Calculated properties

At the DFT (r2SCAN) level, melt-quenched amorphous Ni55Mo45 (remark: a learned potential made the glass) shows a specific electrical resistance at room temperature (Kubo-Greenwood) of 119 μΩ·cm.

According to DFT (r2SCAN), melt-quenched amorphous Zr36Ir26Cu21Ta17 (remark: a learned potential made the glass) has a specific electrical resistance at room temperature (Kubo-Greenwood) of 175 μΩ·cm.

According to DFT (r2SCAN), melt-quenched amorphous Ni44Pt31P25 (remark: a learned potential made the glass) has a specific electrical resistance at room temperature (Kubo-Greenwood) of 141 μΩ·cm.